First-principles data

- sodium metasilicate (Na2SiO3) (Cmc2_1, No. 36): DFT-r2SCAN formation enthalpy -2.56 eV per atom [experimental value: formation enthalpy = -1561.4 kJ/mol (single crystal, 298.15 K, solution calorimetry)]
- Ti2Si2TeSe (P4mm, No. 99): DFT-r2SCAN (remark: doubtful: it relaxed to a cell whose proportions differ from the given one's by over 8%) formation enthalpy -0.80 eV per atom
- Co2Mn3Ge5 (P-3m1, No. 164): DFT-r2SCAN formation enthalpy -0.10 eV per atom
- CaPtInSn (Amm2): DFT-r2SCAN formation enthalpy -0.81 eV per atom